DFT results

formula & symmetry & functional & width of hyperbolic range [eV] & mean interband ε2 from 800 to 2500 nm \\
\hline
ZrAuAl & P63mc & DFT-r2SCAN & 0.00 & 22 \\
orthorhombic AlRh$_6$Sc$_5$ & Immm, No. 71 & DFT-r2SCAN & 0.00 & 49 \\
trigonal InPtRhLa & P-3m1, No. 164 & DFT-r2SCAN & 0.00 & 41 \\
monoclinic InNi$_2$Mg$_8$ & C2/m, No. 12 & DFT-r2SCAN & 0.00 & 58 \\
tetragonal GaRhNi$_2$ & P4/mmm, No. 123 & DFT-r2SCAN & 0.00 & 38 \\
YMgNi & C2/m & DFT-r2SCAN & 0.00 & 38 \\
orthorhombic Cu$_{10}$YLa & Pmmm, No. 47 & DFT-r2SCAN & 0.00 & 40 \\
monoclinic PdNi$_6$V$_2$ & C2/m, No. 12 & DFT-r2SCAN & 0.00 & 55 \\